Calculated properties

Cu₂HgTiS₄ in No. 111 by DFT-r2SCAN => conventional cell volume (Z = 1) 181.4 Å³
CaLaPdZn₂ in No. 44 by r2SCAN+SOC => volume of the unit cell 224.4 Å³, number of atoms in the cell 10
MoReS2Se2 in P3m1 by DFT (LDA) => cell volume V (6 atoms) 106.7 Å³
InAlO₃ in No. 160 by SevenNet-l3i5+D3(BJ) (machine-learned potential) => unit cell volume (hexagonal axes, 15 atoms) 166.1 Å³, volume per atom 11.07 Å³
Zr₂Fe in No. 140 by MS2 => cell volume V (12 atoms) 220.4 Å³
Sn₂Ge₂Hf₃SiO₁₆ in No. 25 by DFT-PBEsol => volume of the conventional unit cell 266.3 Å³, number of atoms in the cell 24, volume per atom 11.10 Å³
GeSb₄Te₄ in No. 164 by rev-vdW-DF2 => volume of the unit cell (Z = 1) 279.6 Å³
Y₂CoPt₃Al₄ in No. 115 by DFT-r2SCAN => cell volume V 179.2 Å³, number of formula units Z 1
HgZrS₃ in No. 167 by SCAN => cell volume V (hexagonal axes, Z = 6) 678.5 Å³
YIrC₂ in No. 38 by DFT-r2SCAN => cell volume 108.5 Å³, number of formula units Z 2
La₈P₃NS₃ in No. 166 by DFT-r2SCAN => conventional cell volume (hexagonal axes, Z = 3) 1233 Å³, volume per atom 27.41 Å³
ScRuRh2B in P4/mmm by MACE-MPA-0 (machine-learned potential) => unit cell volume 69.64 Å³, number of atoms in the cell 5
TiPt₃Al₅ in No. 44 by DFT-r2SCAN => unit cell volume (Z = 2) 313.9 Å³
Mg₅S₄Te in No. 160 by HISS+SOC => unit-cell volume (hexagonal axes, 30 atoms) 733.8 Å³
Cd3ZnS3Te in R3m by r2SCAN+rVV10 => cell volume (hexagonal axes) 615.3 Å³, number of formula units Z 3, volume per atom 25.64 Å³
AgAl7 in P2/m by DFT (LDA) => unit cell volume (Z = 1) 126.8 Å³
Nb₅MoPt₄ in No. 123 by vdW-DF3-opt2 => unit-cell volume 166.4 Å³, number of formula units Z 1
GaBAl₆N₄As₄ in No. 1 by DFT-PBEsol => unit cell volume 236.1 Å³, number of atoms in the cell 16
Ag₃NbO₄ in No. 15 by MACE-MPA-0 (machine-learned potential) => unit cell volume (Z = 4) 535.0 Å³
SrAlF₆ in No. 225 by DFT-HSE06 => unit cell volume 597.5 Å³, number of formula units Z 4
NbS in No. 129 by DFT-r2SCAN => cell volume V 63.73 Å³, number of atoms in the cell 4
CdSc2HfO6 in P-6m2 by DFT-r2SCAN => unit-cell volume (10 atoms) 133.3 Å³
NaBaBi in No. 216 by DFT-r2SCAN => unit cell volume 518.1 Å³, number of formula units Z 4, volume per atom 43.17 Å³
PbCrO₄ in No. 65 by DFT-PBEsol => volume of the unit cell 140.6 Å³, number of formula units Z 2, volume per atom 11.72 Å³
CsMgTlTe₂ in No. 12 by AM05 => unit-cell volume (Z = 4) 806.1 Å³
PtFe in Pm-3m by DFT-PBEsol (remark: not the ground state) => unit cell volume 27.31 Å³, number of formula units Z 1
CaZn2SiGe in Cmcm by DFT-HSE06 => unit cell volume 378.8 Å³, number of formula units Z 4
Ir₂InGa in No. 123 by DFT-PBEsol => unit cell volume 60.57 Å³, number of formula units Z 1
SrAg6Sn2 in P4/mmm by DFT-r2SCAN => cell volume 198.9 Å³, number of formula units Z 1
Y₅AsSe₄ in No. 71 by HSE03 => unit cell volume (20 atoms) 476.9 Å³
InAlPAs in Pmm2 by GFN1-xTB (tight binding) => cell volume 291.8 Å³, number of formula units Z 3
MgHgSe₂ in No. 122 by TM => unit cell volume (16 atoms) 439.4 Å³, volume per atom 27.47 Å³